{"formula": "tetraboron carbide (B₄C)", "sg": "#8", "case": "(001) slab, outermost layer 2 B, subsurface BC, from the bulk band edges", "xc": "hybrid DFT (HSE06)", "surface electron affinity χ [eV]": 2.46}
{"formula": "tin(II) selenide (SnSe)", "sg": "#139", "case": "under 2 GPa", "xc": "MS2", "DOS within ~0.2 eV of E_F [states/eV per atom]": 0.151, "average Fermi velocity [10⁵ m/s]": 5.609}
{"formula": "Pt1 Rb2 Se2", "sg": "#71", "xc": "r²SCAN+rVV10 shifted to the HSE06 gap", "calculated excess of the optical onset over the energy gap [eV]": 0.69, "absorption threshold for vertical transitions at α = 10 μm⁻¹ [eV]": 3.25, "coefficient of direct absorption for 589 nm light [per μm]": 0.00, "ideal solar cell efficiency for a 0.5 μm thick absorber with direct absorption only [%]": 5.3}
{"formula": "LiGdOSe", "sg": "P4/nmm", "xc": "r²SCAN shifted to the HSE06 gap", "n_⊥c (λ = 589 nm)": 2.41, "refractive index along the c axis at 589 nm": 2.30}
{"formula": "AlN (0001)–VAu₂ interface", "xc": "DFT (r2SCAN)", "energy per unit interface area [J/m²]": 1.42}
{"formula": "Heusler TiCo₂Ge", "xc": "SCAN", "DOS within ~0.2 eV of E_F [states/eV per atom]": 0.202, "average Fermi velocity [10⁵ m/s]": 4.476, "spin polarization near the Fermi level [%]": 99.99, "largest atomic spin magnetic moment [μ_B]": 1.188}
{"formula": "Ga3 K1", "sg": "#119", "case": "(112) slab", "xc": "DFT (r2SCAN)", "surface energy [J/m²]": 0.59}
{"formula": "Ga2 In1 Zn2", "sg": "#139", "case": "(101) slab, outermost layer In, subsurface Ga", "xc": "DFT (r2SCAN)", "WF [eV]": 4.23}
{"formula": "Hf1 Se2 Te2 Ti1", "sg": "#6", "xc": "rVV10", "lowest Γ-point phonon frequency excluding acoustic modes (imaginary reported as negative) [1/cm]": 63.89}
{"formula": "Pd2 V1", "sg": "#63", "case": "double counting: fixed, bands: pbesol, kelvin: 600", "xc": "PBEsol+DMFT at 600 K with a fixed double counting", "magnetic-ion PDOS normalized to the total DOS at the poorer DMFT gap edge (0 when the gap is absent or determined by a wide band) [%]": 0.00}
{"formula": "Ca2VN3", "sg": "C2/c", "xc": "DFT (r2SCAN)", "hole Fröhlich coupling constant": 1.73, "binding energy of the hole polaron [meV]": 112, "mean polar LO phonon energy [meV]": 63}
{"formula": "Ba6 O1 S2 Se3", "sg": "#12", "xc": "r²SCAN+rVV10", "principal component of the electric field gradient at the oxygen site [×10²¹ V/m²]": -1.15, "asymmetry parameter of the electric field gradient at O": 0.79, "magnitude of e²qQ/h at the O site [MHz]": 0.713, "frequency of the uppermost O NQR line [MHz]": 0.195, "principal component of the electric field gradient at the sulfur site [×10²¹ V/m²]": -0.64, "asymmetry parameter of the electric field gradient at S": 0.48}
{"formula": "HfMnB4", "sg": "Pbam", "xc": "DFT (r2SCAN)", "maximum sphere-projected spin moment [μ_B]": 1.65, "ΔE (lowest non-altermagnetic order minus lowest altermagnetic order) [meV per magnetic atom]": -15}
{"formula": "Mg3BN3", "sg": "P4/mmm", "xc": "SevenNet-l3i5 (machine-learned potential)", "modulus of rigidity (Hill average) [GPa]": 50.27, "E_VRH [GPa]": 130.8, "elastic stiffness coefficient c11 [GPa]": 226.9, "elastic stiffness coefficient c12 [GPa]": 27.18, "elastic stiffness coefficient c13 [GPa]": 51.89, "elastic stiffness coefficient c33 [GPa]": 282.2}
{"formula": "F6 Pd1 Zn1", "sg": "#148", "case": "V_F, defect formation energy minimized over growth conditions", "xc": "r²SCAN with HSE06 band edges", "formation energy at the VBM for charge state 0 [eV]": 1.21}
{"formula": "Fe5 Ni2 Pt1", "sg": "#139", "xc": "r²SCAN with spin–orbit coupling", "spin contribution to the magnetization [T]": 1.97}